Calculated properties

With r2SCAN, we obtain for LaAlGe (space group I4₁md) a formation energy from the elements of -0.81 eV/atom.